r2SCAN+rVV10 run on La2YAuTe5 [Cmc21] finished: volume of the unit cell (36 atoms) = 1108 Å³, volume per atom = 30.79 Å³
DFT (PBE) run on Li2N3NaO6 [Imm2] finished: volume of the unit cell = 283.9 Å³, number of atoms in the cell = 24
DFT (LDA) run on GeTe [Cmc2_1] (remark: doubtful: it relaxed to a cell whose proportions differ from the given one's by over 8%) finished: volume of the unit cell (8 atoms) = 235.1 Å³
DFT (LDA) run on CdZn2STe2 [Cm] finished: volume of the unit cell = 311.6 Å³, number of formula units Z = 2
DFT (PBE) run on Al2GaN3 [P3m1] finished: volume of the unit cell (Z = 1) = 66.12 Å³
DFT (PBEsol) run on BaPb2 [P6/mmm] finished: volume of the unit cell = 112.9 Å³, number of atoms in the cell = 3, volume per atom = 37.62 Å³
DFT (PBEsol) run on Al8Cu3Ir [P422] finished: volume of the unit cell = 177.5 Å³, number of atoms in the cell = 12
DFT (PBEsol) run on BS3Y4 [Pm-3m] finished: volume of the unit cell (Z = 1) = 159.1 Å³
DFT (r2SCAN) run on Cu4Ag2Al9 [C2/m] finished: volume of the unit cell = 440.3 Å³, number of atoms in the cell = 30, volume per atom = 14.68 Å³
DFT (r2SCAN) run on Na2LiBaH5 [I4/mcm] finished: volume of the unit cell = 499.3 Å³, number of formula units Z = 4
DFT (PBEsol) run on CoO3Sn [R-3] finished: volume of the unit cell (hexagonal axes, 30 atoms) = 336.0 Å³, volume per atom = 11.20 Å³
DFT (r2SCAN) run on ReP4 [Pbca] finished: volume of the unit cell (Z = 8) = 630.0 Å³, volume per atom = 15.75 Å³
DFT (PBE) run on FeMnNi2P2 [Pmn2_1] finished: volume of the unit cell (12 atoms) = 133.5 Å³
DFT (LDA) run on MoW [R-3m] finished: volume of the unit cell (hexagonal axes) = 93.37 Å³, number of formula units Z = 3
MACE-MPA-0 (machine-learned potential) run on baddeleyite-type O2Ti [P2_1/c] finished: volume of the unit cell = 119.6 Å³, number of formula units Z = 4
GFN1-xTB (tight binding) run on AlGaP2 [P-4m2] finished: volume of the unit cell = 87.65 Å³, number of formula units Z = 1